Within r2SCAN+rVV10 shifted to the HSE06 gap, Cu2C3N3H5I2 (space group P-1) is found to have a refractive index at 589 nm in a direction 27° from the b axis of 1.97, a RI at 589 nm (49° from the c axis) of 1.99 and a principal refractive index at 589 nm (12° from a) of 2.09. Within r2SCAN meta-GGA, BiPt2Y2 (space group P4/mbm) is found to have an Im ε_inter at ħω = 0.5 eV of 32, an Im ε_inter at ħω = 0.75 eV of 22, an Im ε_inter at ħω = 1 eV of 31, an Im ε_inter at ħω = 1.25 eV of 31, an Im ε_inter at ħω = 1.5 eV of 31 and an Im ε_inter at ħω = 2 eV of 22.